DFT results

Compound & Space group & Functional & Strongest Raman line [cm-1] & Strongest Raman line percent of area & Strongest Raman line efficiency [×10⁻⁹ per cm per sr] & Total Raman efficiency [×10⁻⁹ per cm per sr] & Mean electronic permittivity \\
\hline
Sr2BN2Cl & Pnma, no. 62 & r2SCAN & 302 & 32 & 100 & 320 & 3.36 \\